According to r2SCAN+rVV10, YOBr/HfSeS bilayer has a binding energy of 11.6 meV/Å², a spacing of 3.41 Å and an interface dipole of -0.0675 eV.
At the r2SCAN+rVV10 level, MoTe₂/MoSe₂ bilayer shows a binding energy of 17.3 meV/Å², a spacing of 3.70 Å and an interface dipole of -0.0872 eV.
At the r2SCAN+rVV10 level, WTeSe/ZrSe₂ bilayer shows a binding energy of 15.67 meV/Å², a spacing of 3.441 Å and an interface dipole of -0.105 eV.
According to r2SCAN+rVV10, PtSSe/WS₂ bilayer has a binding energy of 16.07 meV/Å², a spacing of 3.51 Å and an interface dipole of 0.001 eV.
According to r2SCAN+rVV10, WS₂/BiTeBr bilayer has a binding energy of 12.86 meV/Å² and a spacing of 3.381 Å.
According to r2SCAN+rVV10, ZrSe₂/W₀.₂₅Mo₀.₇₅S₂ bilayer has a binding energy of 15.59 meV/Å², a spacing of 3.411 Å and an interface dipole of 0.029 eV.
According to r2SCAN+rVV10, GaS/BiTeBr bilayer has a binding energy of 10.8 meV/Å², a spacing of 3.45 Å and an interface dipole of -0.0202 eV.
At the r2SCAN+rVV10 level, GaSe/Bi₂Te₂S bilayer shows a binding energy of 12.87 meV/Å², a spacing of 3.656 Å and an interface dipole of -0.042 eV.